Computed values

1. Cs2LiP in Cmcm, #63: r²SCAN+rVV10 abs(C_Q) for Li 0.481 MHz, highest zero-field quadrupole resonance frequency of the Li nuclei 0.241 MHz, EFG V_zz (P) -1.08 ×10²¹ V/m², EFG asymmetry parameter η at the P site 0.47
2. Ni3Ir3Ga2 in Pmmm, #47: r2SCAN second-order elastic constant C44 151 GPa, second-order elastic constant C55 150 GPa, second-order elastic constant C66 16.3 GPa